calcium indate (CaIn2O4) (Fd-3m, No. 227), point defect La_{Ca}, under the most favorable growth conditions for the defect | r2SCAN with HSE06 band edges (remark: further charges may be stable) | formation energy with Fermi level in mid gap -0.88 eV
CdTe/MgSe0.125Te0.875 on CdTe(001) | HSE06 + spin-orbit coupling | electron barrier from the first layer into the second 0.861 eV | hole barrier from the first layer into the second 0.639 eV | calculated first layer's gap 1.27 eV | calculated second layer's gap 2.77 eV
ZnNi2Ta (P4/mmm, No. 123) | r²SCAN | colour CIELAB (L*) 81 | colour CIELAB (a*) -2 | colour CIELAB (b*) 13 | colour CIELAB (C*) 13
Tl5Mg7 (Cmmm, No. 65), (010) face | r2SCAN+rVV10 | surface energy 0.67 J/m2
SrCd2Sb2 (P-3m1) | r2SCAN + spin-orbit coupling (remark: The undoped crystal's own electrons and holes change the coefficient by 10 μV/K or more up to 10¹⁸ per cm³ at 300 K, up to 10¹⁹ at 600 K and up to 10¹⁹ at 900 K, and the second set's often at heavier doping and lower temperature too. Those values, of which some even have their sign reversed, hang on the gap, and on giving electrons and holes the same relaxation time. r2SCAN usually makes a gap too narrow. HSE06 gives these bands a gap of 0.40 eV) | undoped Seebeck coefficient with scattering by density of states (300 K) 43 μV/K | undoped Seebeck coefficient with scattering by density of states (600 K) -88 μV/K | undoped Seebeck coefficient with scattering by density of states (900 K) -111 μV/K
Ba2MgFe2B2P4O18 (P-1) | HSE | calculated band gap 4.33 eV
zircon (ZrSiO4), Y_{Zr}-P_{Si} pair | PBE0 | binding energy (positive if they attract) (P_Si(+1) + Y_Zr(0) → P_Si–Y_Zr(+1)) 0.20 eV | binding energy (positive if they attract) (P_Si(+1) + Y_Zr(-1) → P_Si–Y_Zr(0)) 0.45 eV | binding energy (positive if they attract) (P_Si(-1) + Y_Zr(-1) → P_Si–Y_Zr(-2)) -0.03 eV
ordered KFeSe0.5S1.5 (P1, No. 1) | r2SCAN+rVV10 | hole mass (at 15° from a) 0.73 m_e | hole mass (at 6° from [01−1]) 1.3 m_e | hole mass (at 10° from [111]) 5.6 m_e
Mn2Al5Ge5 (Cmcm) | r²SCAN | net moment 0.00 μB/atom
GaVNbC (P63mc, No. 186) | r²SCAN | colour CIELAB (L*) 76 | colour CIELAB (a*) -1 | colour CIELAB (b*) -3 | colour CIELAB (C*) 3
Sn2Cr7Ga2Zn2Ba2O22 (P-3m1, No. 164) | r2SCAN+U | field gradient Vzz (Sn) 1.69 ×10²¹ V/m² | field gradient's asymmetry (Sn) 0.00
CdTiSnSe4Br2 (P3m1) | r2SCAN+rVV10 | energy of formation -0.89 eV/atom
Rh2Nb2Ti3 (I4/mmm, No. 139) | r²SCAN | width of hyperbolic range 0.00 eV | mean interband ε2 from 800 to 2500 nm 62
SnNpKCl6 (P-31c, No. 163) | r2SCAN+rVV10 shifted to the HSE06 gap | onset of direct absorption at 1 per μm 4.74 eV | calculated onset above band gap 0.98 eV | onset of direct absorption at 10 per μm 5.03 eV | direct absorption at 589 nm 0.00 per μm | efficiency of an ideal solar cell 0.5 μm thick by direct absorption 0.0 %
a-Te-Ge-In (27 at.% Ge and 15 at.% In, balance Te) | r2SCAN+rVV10 (remark: a learned potential made the glass; this method failed its lab check; its conductivities tend to be low) | Allen-Feldman thermal conductivity (100 K) 0.136 W/(m K) | Allen-Feldman thermal conductivity (150 K) 0.142 W/(m K) | Allen-Feldman thermal conductivity (200 K) 0.144 W/(m K) | Allen-Feldman thermal conductivity (250 K) 0.145 W/(m K) | Allen-Feldman thermal conductivity (400 K) 0.147 W/(m K) | Allen-Feldman thermal conductivity (500 K) 0.147 W/(m K)
CuNi2Ru (P4/mmm, No. 123) | DFT-LDA (remark: without LO-TO splitting) | top optical phonon 296 cm-1
Fe5Mn3 (Cmmm, No. 65) | r²SCAN | elastic constant (C44) 101 GPa | elastic constant (C55) 126 GPa | elastic constant (C66) 29.7 GPa
La2IrGa2 (C2/m) | r²SCAN | states at the Fermi level per eV per atom of its element (La 5d) 0.76 | states at the Fermi level per eV per atom of its element (La 4f) 0.10 | states at the Fermi level per eV per atom of its element (Ir 5d) 0.41 | states at the Fermi level per eV per atom of its element (Ga 4s) 0.041 | states at the Fermi level per eV per atom of its element (Ga 4p) 0.61
Pt6ZrSc5 (Immm, No. 71) | r²SCAN | interband ε2 (0.5 eV) 27 | interband ε2 (0.75 eV) 10 | interband ε2 (1 eV) 8.5 | interband ε2 (1.25 eV) 11 | interband ε2 (1.5 eV) 9.4 | interband ε2 (2 eV) 7.3
Ga5P3Se3 (Pmm2, No. 25), point defect V_{Se}, at (0, 0.5, 0.26) on the 1b Wyckoff position | DD-RSH-CAM | transition level above valence band (+2/0) 0.08 eV | transition level below conduction band (+2/0) 1.73 eV | transition level above valence band (0/-1) 1.28 eV | transition level below conduction band (0/-1) 0.52 eV | transition level above valence band (-1/-2) 1.69 eV | transition level below conduction band (-1/-2) 0.11 eV
ZnCu5Y6 (Cmmm, No. 65) | r²SCAN | interband ε2 (3 eV) 6.9 | interband ε2 (5 eV) 7.9
Ga3Ti2 (P4/m, No. 83), (110) face, 13.2 Å slab | BEEF-vdW (remark: doubtful: it includes the strain energy of another functional's geometry) | surface energy 1.92 J/m2
B2 RhHo | r²SCAN | superconducting temperature at other mu star without 4f moments (0.10) 0.00 K | superconducting temperature at other mu star without 4f moments (0.16) 0.00 K
Rb2LiRhBr6 (P-3m1), +1% uniaxial strain along [11-20] | r²SCAN | lowest optical phonon at the zone centre (negative if imaginary) 25.98 cm⁻¹ | mean electronic relative permittivity 3.406 | long-wavelength refractive index (mean over directions) 1.845